Calculated properties

According to HISS, BaAl2PbO6 (R-3) has a cell volume V (hexagonal axes) of 436.0 Å³ and a number of atoms in the cell of 30.

According to PBEsol, Ge2 La2 N1 Sc2 (I4/mmm, no. 139) has a cell volume V of 299.8 Å³ and a number of atoms in the cell of 14.

At the rev-vdW-DF2 level, Ga2 S1 Sb2 Se5 (Cm, no. 8) shows a cell volume V of 491.2 Å³ and a number of formula units Z of 2.

According to r2SCAN, Co1 La1 Mn1 O6 (P312, no. 149) has a cell volume V (Z = 1) of 107.5 Å³.

At the r2SCAN level, N2 Ti1 Y2 (Cmm2, no. 35) shows a cell volume V of 2493 Å³ and a number of atoms in the cell of 160.

According to PET-MAD-S 1.6 (machine-learned potential), F5 Rb1 (I4_1/amd, no. 141) (remark: doubtful: it relaxed to a cell whose proportions differ from the given one's by over 8%) has a cell volume V (24 atoms) of 421.8 Å³.

At the LDA level, B4 Nb3 (Immm, no. 71) shows a cell volume V (Z = 2) of 141.9 Å³.

According to HSE06, FeSi-type ruthenium monosilicide (P2_13, no. 198) has a cell volume V of 102.7 Å³ and a number of formula units Z of 4.

According to MACE-MPA-0 (machine-learned potential), Ce2Cu3Zn (Cm) has a cell volume V (Z = 2) of 232.7 Å³.

According to r2SCAN+U+rVV10, Br6 In1 Rb2 V1 (I4/m, no. 87) has a cell volume V of 633.2 Å³ and a number of atoms in the cell of 20.

According to HISS, Nb6Mo4CoRu (I4/mmm) has a cell volume V (24 atoms) of 385.9 Å³ and a volume per atom of 16.08 Å³.

According to PET-OMat (a learned potential that was trained on PBE), at its own relaxed structure and not DFT's, CuAl2-type iron digermanide has a cell volume V (12 atoms) of 174.7 Å³.

According to r2SCAN, LuPtGe (Pnma) has a cell volume V (Z = 4) of 222.0 Å³.

At the r2SCAN level, Be1 Ge20 N40 Si10 (Pm, no. 6) shows a cell volume V of 816.5 Å³, a number of atoms in the cell of 71 and a volume per atom of 11.50 Å³.

At the HSE03 level, Te (tellurium) (Pm-3m, no. 221) shows a cell volume V (1 atom) of 31.69 Å³.

According to PET-MAD-S 1.6 (machine-learned potential), InGaAlP3 (P3m1) has a cell volume V of 132.7 Å³, a number of atoms in the cell of 6 and a volume per atom of 22.12 Å³.

At the HSE06 level, MgZnSeTe (R3m) shows a cell volume V (hexagonal axes, 12 atoms) of 333.6 Å³.

At the HISS level, As4 Hg1 In4 Te1 (R3m, no. 160) shows a cell volume V (hexagonal axes, 30 atoms) of 871.6 Å³ and a volume per atom of 29.05 Å³.

At the r2SCAN level, Fe7 Si6 Ta4 (Im-3m, no. 229) shows a cell volume V (34 atoms) of 432.5 Å³.

According to LDA, wurtzite GaSb (P63mc) has a cell volume V (4 atoms) of 111.0 Å³.

According to HSE06, ZnInAl3As4Se (R3m) has a cell volume V (hexagonal axes, 30 atoms) of 722.4 Å³ and a volume per atom of 24.08 Å³.

According to r2SCAN+rVV10, Cl6 Cs2 In1 Li1 (R-3m, no. 166) has a cell volume V (hexagonal axes, 60 atoms) of 1637 Å³.

At the vdW-DF2 level, Ge1 I6 In1 Sb1 (P312, no. 149) shows a cell volume V (9 atoms) of 408.7 Å³ and a volume per atom of 45.42 Å³.

At the PET-OMat-S (machine-learned potential) level, Mo3 Rh1 (P-6m2, no. 187) shows a cell volume V (4 atoms) of 61.77 Å³.